{"formula": "rubidium terbium thulium telluride Rb2TbTmTe4", "sg": "P2/m", "xc": "HSE06", "remark": "4f levels left out", "calculated band gap [eV]": 1.94}
{"formula": "niobium indium antimonide NbInSb", "sg": "Fddd", "xc": "r²SCAN", "unscreened plasma energy of free electrons [eV]": 2.17, "least unscreened plasma energy over polarisations [eV]": 1.77, "lowest plasmon [eV]": 15.27, "sunlight absorbed by an opaque piece [%]": 48, "daylight through a 10 nm film [%]": 18, "width of hyperbolic range [eV]": 0.00}
{"formula": "intermetallic Cr3Ni3Pd", "sg": "P6_3/mmc", "xc": "r²SCAN", "volume [Å³/atom]": 12.5}
{"formula": "rhodium bismuth sulfide Rh3Bi2S2", "sg": "R-3m", "xc": "r²SCAN", "sizes of spin moments (with spin-orbit coupling, Rh) [μB]": 0.18}
{"formula": "calcium chromite (CaCr2O4)", "sg": "Pnma", "xc": "HSE06", "calculated least direct gap [eV]": 4.70}
{"formula": "Fe3Ni", "sg": "R-3m", "xc": "PBEsol", "volume [Å³/atom]": 11.0}
{"formula": "ordered In0.75Ga0.25P", "sg": "P3m1", "xc": "LDA", "volume [Å³/atom]": 23.6}
{"formula": "nickel cobalt telluride NiCo2Te4", "sg": "Fd-3m", "xc": "r²SCAN", "elastic constant (C11) [GPa]": 154, "elastic constant (C12) [GPa]": 59.8, "elastic constant (C44) [GPa]": 41.6}
{"formula": "niobium vanadium carbide NbV2C", "sg": "Cmcm", "xc": "r²SCAN", "nearest neighbours (V–C) [Å]": 2.18, "nearest neighbours (Nb–C) [Å]": 2.46}
{"formula": "copper lead arsenide CuPb2As3", "sg": "Cc", "case": "+3% biaxial strain in the (010) plane, other dimensions held", "xc": "r2SCAN+SOC", "density of states within about 0.4 eV of the Fermi level [states/eV per atom]": 0.257}
{"formula": "Zn3GaRhO6", "sg": "R3m", "case": "at 300 K", "xc": "r²SCAN", "lattice thermal conductivity within one 100 nm grain (a) [W/(m K)]": 21, "lattice thermal conductivity within one 100 nm grain (b) [W/(m K)]": 21, "lattice thermal conductivity within one 100 nm grain (c) [W/(m K)]": 4.7}
{"formula": "strontium zinc rhodium oxide Sr2ZnRhO6", "sg": "P2_1/c", "xc": "r²SCAN", "distance to the next valence band of its spin [eV]": 0.00}